Simulation summary

Au2 Ba8 Ir1 [C2/m] / r2SCAN+rVV10 / 11 component of the elastic stiffness tensor in Voigt notation: 29.1 GPa / 12 component of the elastic stiffness tensor in Voigt notation: 9.0 GPa / 13 component of the elastic stiffness tensor in Voigt notation: 7.5 GPa / 22 component of the elastic stiffness tensor in Voigt notation: 21.6 GPa / 23 component of the elastic stiffness tensor in Voigt notation: 7.6 GPa / 33 component of the elastic stiffness tensor in Voigt notation: 17.6 GPa